RbAlF4 (#127), (101) slab, half a layer of F termination above half a layer of F, RbAl, 2 F, 2 F and RbAl by r²SCAN -> outer atoms move out from slab middle (F) 0.17 Å
LaInTe2 (#166) by HSE -> calculated band gap 0.58 eV
Sr3SnAs4 (#62), hole trapped by its own lattice distortion by r2SCAN+rVV10 (remark: no self-trapped carrier was found) -> trapping energy 0.00 eV
Ti3AlN (#221), N 1s, reference: TiN, in space group 225 by r²SCAN -> binding energy from the Fermi level 397.21 eV, binding energy shift 0.04 eV, initial state part of the shift -0.01 eV, screening part of the shift 0.05 eV
YAlSe3 (#6) by r2SCAN+rVV10 -> mean Bader charge (Y) 1.95 e, mean Bader charge (Al) 2.22 e, mean Bader charge (Se) -1.39 e
VRhAl5 (#123) by r²SCAN -> electrons per atom (filled shells, V 3d) 4.1, band centre from the Fermi level (filled shells, V 3d) -1.65 eV, electrons per atom (filled shells, Rh 4d) 8.6, band centre from the Fermi level (filled shells, Rh 4d) -3.60 eV, electrons per atom (filled shells, Al 3p) 2.2, band centre from the Fermi level (filled shells, Al 3p) -3.95 eV
C15H14N4O5 (P-1) by r2SCAN+rVV10 -> energy of formation -0.27 eV/atom
RbInSnCl6 (#149) by r2SCAN+rVV10 -> mean Bader basin volume (Rb) 29.0 Å³, mean Bader basin volume (In) 13.6 Å³, mean Bader basin volume (Sn) 22.9 Å³, mean Bader basin volume (Cl) 34.9 Å³